DFT results

Compound & Symmetry & System & Theory & Remark & Result \\
\hline
strontium yttrium oxide (SrY2O4) & Fd-3m & point defect Sr_Y, growth conditions most conducive to defect formation & r2SCAN with HSE06 band edges & further charges may be stable & formation energy with Fermi level at valence band top (charge +1) 2.58 eV; formation energy with Fermi level at valence band top (charge 0) 1.74 eV; formation energy with Fermi level at valence band top (charge -1) 2.65 eV \\
Ba2Y2O5 & C2/m & F on O's site, site 2a at 0 0 0, in the growth that favours it most & r2SCAN with HSE06 band edges & further charges may be stable & formation energy with Fermi level at valence band top (charge +1) -3.20 eV; formation energy with Fermi level at valence band top (charge 0) 1.12 eV \\
As2SO6 & P21212 & interstitial Cu, in the growth that favours it most & r2SCAN+rVV10 with HSE06 band edges & - & formation energy with Fermi level at valence band top (charge +3) -1.54 eV; formation energy with Fermi level at valence band top (charge +2) -2.14 eV; formation energy with Fermi level at valence band top (charge +1) -0.84 eV; formation energy with Fermi level at valence band top (charge 0) 2.37 eV; formation energy with Fermi level at valence band top (charge -1) 5.85 eV \\
Bi3InSn2Se8 & C2/m & point defect V_In, growth conditions most conducive to defect formation & r2SCAN+rVV10 with HSE06 band edges & - & formation energy with Fermi level at valence band top (charge +3) 1.49 eV; formation energy with Fermi level at valence band top (charge -2) 2.49 eV; formation energy with Fermi level at valence band top (charge -3) 2.61 eV \\